* ilmenite CdTiO₃ (space group R-3, No. 148): DFT (PBEsol) cell volume V (hexagonal axes, Z = 6) 351.3 Å³
* MoAl₅ (space group P6₃22, No. 182): DFT (PBEsol) volume of the conventional unit cell (12 atoms) 182.0 Å³
* KH₄WNS₄ (space group I-4, No. 82): PET-MAD-S 1.6+D3(BJ) (machine-learned potential) conventional cell volume 430.3 Å³, number of formula units Z 2
* ordered In₀.₇₅Al₀.₂₅N (space group Pm, No. 6): PET-OMat-S (machine-learned potential) conventional cell volume 116.5 Å³, number of atoms in the cell 8
* ZrW2AlC2 (space group P63/mmc): DFT (PBEsol) volume of the unit cell (Z = 2) 154.8 Å³, volume per atom 12.90 Å³
* CuS₂Br₆ (space group P-1, No. 2): r2SCAN+rVV10 unit cell volume 244.7 Å³, number of formula units Z 1
* CuTeF₆ (space group Fm-3m, No. 225): SevenNet-0 (machine-learned potential) unit cell volume (32 atoms) 552.7 Å³
* Zn₃TeS₂ (space group I2₁2₁2₁, No. 24): HSE06 hybrid DFT volume of the conventional unit cell 491.3 Å³, number of atoms in the cell 24
* K₆AsBi (space group P-6m2, No. 187): WC volume of the unit cell 322.2 Å³, number of formula units Z 1
* CS₂ (space group P4₂/mnm, No. 136): HSE06+D3 cell volume V (6 atoms) 186.1 Å³
* RbTl₂AlF₆ (space group Fm-3m, No. 225): r2SCAN0 volume of the conventional unit cell (Z = 4) 688.0 Å³, volume per atom 17.20 Å³
* ordered Hf₀.₇₅Ti₀.₂₅O₂ (space group Amm2, No. 38): MACE-MPA-0 (machine-learned potential) cell volume V (24 atoms) 264.5 Å³
* Pt₂HfO₆ (space group P-31m, No. 162): r2SCAN meta-GGA cell volume V 102.3 Å³, number of formula units Z 1
* 1T-SiTe₂: rVV10 unit-cell volume 86.18 Å³, number of formula units Z 1, volume per atom 28.73 Å³
* ZrMoS₄ (space group Pmmn, No. 59): DFT-LDA volume of the unit cell 221.7 Å³, number of formula units Z 2
* AcInO₃ (space group R3c, No. 161): r2SCAN meta-GGA cell volume (hexagonal axes, 30 atoms) 440.4 Å³
* Sn₂STe (space group Amm2, No. 38): SCAN+rVV10 unit cell volume 223.7 Å³, number of formula units Z 2
* LuZnAsO (space group R-3m, No. 166): HSE06 hybrid DFT unit-cell volume (hexagonal axes, 24 atoms) 406.7 Å³
* CsP₃ (space group I4/mcm, No. 140): DFT-LDA conventional cell volume 533.6 Å³, number of atoms in the cell 16
* Sc₃Te₂Se₂ (space group C2/m, No. 12): DFT (PBEsol) unit cell volume 338.4 Å³, number of formula units Z 2
* Cu₉Al₂In (space group Immm, No. 71): PET-OMat-S (machine-learned potential) unit cell volume (Z = 2) 312.4 Å³
* HgCdSSe (space group Pmm2, No. 25): DFT-LDA conventional cell volume 103.3 Å³, number of formula units Z 1
* AgAlS₂ (space group Pna2₁, No. 33): r2SCAN meta-GGA unit cell volume (Z = 4) 341.0 Å³, volume per atom 21.31 Å³
* CdNiO₂ (space group Pmmm, No. 47): r2SCAN meta-GGA volume of the unit cell 45.05 Å³, number of formula units Z 1, volume per atom 11.26 Å³
* Cd₂In₃ScO₈ (space group R-3m, No. 166): DFT (PBEsol) volume of the unit cell (hexagonal axes, Z = 3) 575.9 Å³
* MgFePt₂ (space group P4/mmm, No. 123): rVV10 volume of the conventional unit cell (4 atoms) 60.98 Å³
* Sc₃Se₅ (space group P-1, No. 2): r2SCAN+rVV10 unit cell volume (Z = 10) 1919 Å³, volume per atom 23.99 Å³
* Sb4S3Te3 (space group P2/m): MACE-MPA-0+D3(BJ) (machine-learned potential) volume of the unit cell 277.1 Å³, number of formula units Z 1
* Fe2Ta2TeSe5 (space group Pm): HSE06+D3(BJ) (remark: not the ground state) conventional cell volume (10 atoms) 214.9 Å³, volume per atom 21.49 Å³
* RbPb₂I₄Br (space group I4/mcm, No. 140): vdW-DF3-opt2 unit-cell volume 1175 Å³, number of formula units Z 4
* Tl₂NpO₂Cl₄ (space group C2/m, No. 12): r2SCAN+rVV10 cell volume V 439.9 Å³, number of atoms in the cell 18
* Hf₃W₃BiSb (space group R3, No. 146): DFT (PBE) cell volume V (hexagonal axes, Z = 3) 464.6 Å³, volume per atom 19.36 Å³